Formula & Space group & Functional & Result \\
\hline
orthorhombic HfZrN & Cmmm, orthorhombic & r2SCAN-L & unit cell volume 189.1 Å³; number of formula units Z 4 \\
tetragonal zircon BiVO4 & I41/amd, tetragonal & r2SCANh & unit cell volume (Z = 4) 340.8 Å³ \\
monoclinic Sr2MgPb3 & Cm, monoclinic & MACE-MPA-0 (machine-learned potential) & unit cell volume (Z = 2) 400.7 Å³ \\
tetragonal PtS & P42/mmc, tetragonal & DFT (PBE) & unit cell volume (4 atoms) 76.39 Å³ \\
trigonal ordered ZnS0.75Se0.25 & P3m1, trigonal & DFT-LDA & unit cell volume (16 atoms) 311.4 Å³; volume per atom 19.46 Å³ \\
cubic ordered Ba0.5Sr0.5NbO3 & Fm-3m, cubic & MACE-MPA-0 (machine-learned potential) & unit-cell volume 557.4 Å³; number of atoms in the cell 40; volume per atom 13.94 Å³ \\
chalcopyrite Ga2PAs & I-42d & GFN1-xTB (tight binding) & unit cell volume 370.7 Å³; number of atoms in the cell 16 \\
monoclinic Gd6PdGa3 & Cm, monoclinic & r2SCAN meta-GGA & cell volume V 524.0 Å³; number of atoms in the cell 20; volume per atom 26.20 Å³ \\
Sr2HfTiO6 & Fm-3m & DFT (PBE) & volume of the unit cell 530.3 Å³; number of formula units Z 4 \\
orthorhombic W3S7 & Pmmn, orthorhombic & r2SCAN+rVV10 & volume of the conventional unit cell (Z = 2) 428.6 Å³ \\
T2-MgAl2C2 & P-3m1, trigonal & DFT (PBEsol) & volume of the conventional unit cell (5 atoms) 56.94 Å³ \\
orthorhombic Mo2STe3 & Imm2, orthorhombic & r2SCAN+rVV10 & unit cell volume 578.2 Å³; number of formula units Z 4 \\
monoclinic Tl3BiSn2Te6 & C2/m, monoclinic & r2SCAN+rVV10 & unit-cell volume (24 atoms) 792.2 Å³ \\
rhombohedral LaNiCu2 & R3m, rhombohedral & PET-OMat-S (machine-learned potential) & unit cell volume (hexagonal axes) 217.9 Å³; number of formula units Z 3; volume per atom 18.16 Å³ \\
Cu3Au-type NbIr3 & - & revPBE & unit cell volume 60.84 Å³; number of atoms in the cell 4 \\
tetragonal Ti4WNi3 & P4/mmm, tetragonal & HSE06 hybrid DFT & unit cell volume (8 atoms) 112.1 Å³ \\